trigonal Te2Se [P-3m1] was studied in mTASK (remark: doubtful), where its electronic density of states near the Fermi level (within about 0.2 eV) equals 0.198 states/eV per atom.
Within r²SCAN, monoclinic intermetallic Y3Ag4Al2 [C2/m] is found to have an electronic density of states near the Fermi level (within about 0.2 eV) of 0.602 states/eV per atom.
A freestanding sheet of Mn2SSe2 was studied in HSE12s, where its electronic density of states near the Fermi level (within about 0.2 eV) equals 0.235 states/eV per atom, its electron spin polarization in an energy window around E_F equals 100 % and its maximum atom-resolved spin moment equals 4.351 μB.
triclinic CuCoCl3I [P1] was studied in r²SCAN, where its electronic density of states near the Fermi level (within about 0.2 eV) equals 0.554 states/eV per atom, its electron spin polarization in an energy window around E_F equals -92.71 % and its maximum atom-resolved spin moment equals 2.605 μB.
Within HSE, trigonal intermetallic BaLaCu2Zn2 [P-3m1] is found to have an electronic density of states near the Fermi level (within about 0.2 eV) of 0.534 states/eV per atom.
Within mBEEF, BaMn2NP [Cmcm] (at 5 GPa) (remark: not the ground state) is found to have an electronic density of states near the Fermi level (within about 0.2 eV) of 0.640 states/eV per atom and an electron spin polarization in an energy window around E_F of -0.88 %.
Within GGA-PBEsol, hexagonal intermetallic YMn3Ni2 [P6/mmm] (remark: not the ground state) is found to have an electronic density of states near the Fermi level (within about 0.2 eV) of 1.341 states/eV per atom, an electron spin polarization in an energy window around E_F of -8.50 % and a maximum atom-resolved spin moment of 0.984 μB.
tetragonal intermetallic MnPd2PtNi4 [P4/mmm] was studied in OFR2, where its electronic density of states near the Fermi level (within about 0.2 eV) equals 1.231 states/eV per atom, its electron spin polarization in an energy window around E_F equals -54.12 % and its maximum atom-resolved spin moment equals 3.693 μB.
tetragonal intermetallic Y2Zn2In [P4/mbm] was studied in HSE (remark: doubtful), where its electronic density of states near the Fermi level (within about 0.2 eV) equals 0.493 states/eV per atom.
Within LDA, the (110) surface of TaPd2Cu [P4/mmm] (6.0 Å film) (remark: doubtful) is found to have an electronic density of states near the Fermi level (within about 0.2 eV) of 0.542 states/eV per atom.
SnSi4Ge2C [Pm] (+2% biaxial strain in the (001) plane, other dimensions held) was studied in GGA-PBEsol, where its electronic density of states near the Fermi level (within about 0.2 eV) equals 0.132 states/eV per atom, its strain-induced change in total energy equals 9.199 meV atom⁻¹ and its avg. in-plane stress (+ = tension) equals 3.741 GPa.
Within HSE, hexagonal niobium molybdenum carbide (NbMoC2) [P-6m2] is found to have an electronic density of states near the Fermi level (within about 0.2 eV) of 0.381 states/eV per atom, a mean Fermi velocity ⟨v_F⟩ of 4.512 10⁵ m/s, a G_H of 178.8 GPa, a VRH Young's modulus of 456.1 GPa, a C11 of 554.6 GPa and a C12 of 248.0 GPa.
Within LDA, tetragonal calcium tin antimonide (CaSn2Sb) [P4/mmm] (-4.5% (001) biaxial strain) is found to have an electronic density of states near the Fermi level (within about 0.2 eV) of 0.473 states/eV per atom and an avg. in-plane stress (+ = tension) of -3.908 GPa.
Within r2SCAN+rVV10, the (111) surface of Ir6Al2B [Fm-3m] (9.1 Å film) is found to have an electronic density of states near the Fermi level (within about 0.2 eV) of 0.831 states/eV per atom.
The (100) surface of LaAu2GaSi [P4/nmm] (8.7 Å film) was studied in HISS, where its electronic density of states near the Fermi level (within about 0.2 eV) equals 0.457 states/eV per atom.
cubic palladium silver boride (Pd6Ag2B) [Fm-3m] was studied in MGGAC, where its electronic density of states near the Fermi level (within about 0.2 eV) equals 0.328 states/eV per atom.
Within MS-PBEl, Hf6SnSi [Pm-3] is found to have an electronic density of states near the Fermi level (within about 0.2 eV) of 1.163 states/eV per atom.
Within GGA-PBEsol, La2PtAs2 [P63/mmc] (+3% biaxial strain in the (0001) plane) is found to have an electronic density of states near the Fermi level (within about 0.2 eV) of 0.096 states/eV per atom, a strain-induced change in total energy of 24.71 meV atom⁻¹ and an avg. in-plane stress (+ = tension) of 5.246 GPa.
trigonal intermetallic MnFe2Co4Pt2 [P3m1] (+2% (0001) biaxial strain) was studied in HSE (remark: doubtful: the cells may be in different spin or electronic states, so their differences needn't come from the stated change), where its electronic density of states near the Fermi level (within about 0.2 eV) equals 0.294 states/eV per atom, its electron spin polarization in an energy window around E_F equals -20.23 % and its maximum atom-resolved spin moment equals 3.752 μB.
Within r²SCAN, tetragonal intermetallic CrPt4Ni3 [I4/mmm] is found to have an electronic density of states near the Fermi level (within about 0.2 eV) of 0.943 states/eV per atom, an electron spin polarization in an energy window around E_F of -39.34 % and a maximum atom-resolved spin moment of 2.875 μB.
Within BLYP, tetragonal titanium nickel silicide (TiNi6Si) [P4/mmm] is found to have an electronic density of states near the Fermi level (within about 0.2 eV) of 0.408 states/eV per atom.
Within HISS, Fe2Ir4Au3 [C2/m] is found to have an electronic density of states near the Fermi level (within about 0.2 eV) of 0.366 states/eV per atom, an electron spin polarization in an energy window around E_F of -35.53 % and a maximum atom-resolved spin moment of 3.568 μB.
Within r²SCAN, orthorhombic intermetallic TiV5 (100) [Cmmm] (6.5 Å thick) is found to have an electronic density of states near the Fermi level (within about 0.2 eV) of 1.609 states/eV per atom.
MgTaSb [P4/nmm] was studied in HSE, where its electronic density of states near the Fermi level (within about 0.2 eV) equals 0.414 states/eV per atom.
Within r2SCAN+SOC, orthorhombic intermetallic Zr2AgAuHg4 [Amm2] is found to have an electronic density of states near the Fermi level (within about 0.2 eV) of 0.547 states/eV per atom.
trigonal intermetallic Mg3IrCu2 (10-10) [P-3m1] (7.6 Å thick) was studied in rev-vdW-DF2 (remark: doubtful), where its electronic density of states near the Fermi level (within about 0.2 eV) equals 0.346 states/eV per atom.
Within r²SCAN, trigonal intermetallic Ta5Nb [P-3m1] (remark: doubtful) is found to have an electronic density of states near the Fermi level (within about 0.2 eV) of 1.212 states/eV per atom.
tetragonal intermetallic Sr2MgZn (110) [P4/mmm] (8.2 Å thick) was studied in rMS-RPBEl (remark: doubtful), where its electronic density of states near the Fermi level (within about 0.2 eV) equals 0.980 states/eV per atom.
BaSbAs2 [C2/m] (+2.25% shear strain between [010] and [100]) was studied in GGA-PBEsol, where its electronic density of states near the Fermi level (within about 0.2 eV) equals 0.143 states/eV per atom, its strain-induced change in total energy equals 1.278 meV atom⁻¹ and its σ_shear equals 0.634 GPa.
Within LDA, tetragonal titanium silver silicide (TiAgSi2) [P4/nmm] is found to have an electronic density of states near the Fermi level (within about 0.2 eV) of 0.488 states/eV per atom.
tetragonal lanthanum nickel silicide (LaNi3Si) [P4mm] was studied in GGA-PBEsol, where its electronic density of states near the Fermi level (within about 0.2 eV) equals 0.788 states/eV per atom, its G_H equals 40.86 GPa, its VRH Young's modulus equals 110.9 GPa, its C11 equals 179.1 GPa, its C12 equals 73.10 GPa and its C13 equals 124.7 GPa.
IrCu [I41/amd] (on the lattice of IrRh) was studied in rev-vdW-DF2, where its electronic density of states near the Fermi level (within about 0.2 eV) equals 1.091 states/eV per atom and its mean Fermi velocity ⟨v_F⟩ equals 2.637 10⁵ m/s.